AsBaFRh (P4/nmm, No. 129)
functional: r2SCAN
elastic shear modulus: 34.2 GPa
Young's modulus E: 88.6 GPa
Poisson's ratio (μ): 0.30
crystal density: 6.71 g/cm3
inverse volume compressibility: 71.9 GPa
universal anisotropy: 0.36

Ir3O12Sr5 (P-62m, No. 189)
functional: r2SCAN
elastic shear modulus: 61.8 GPa
Young's modulus E: 159 GPa
Poisson's ratio (μ): 0.29
crystal density: 7.24 g/cm3
inverse volume compressibility: 123 GPa
universal anisotropy: 0.36

Nb2V4W3 (P-3m1, No. 164)
functional: r2SCAN
elastic shear modulus: 40.2 GPa
Young's modulus E: 114 GPa
Poisson's ratio (μ): 0.42
crystal density: 11.5 g/cm3
inverse volume compressibility: 227 GPa
universal anisotropy: 2.0

PdPt3Rh2 (P4/mmm, No. 123)
functional: r2SCAN
elastic shear modulus: 94.8 GPa
Young's modulus E: 252 GPa
Poisson's ratio (μ): 0.33
crystal density: 16.8 g/cm3
inverse volume compressibility: 246 GPa
universal anisotropy: 0.31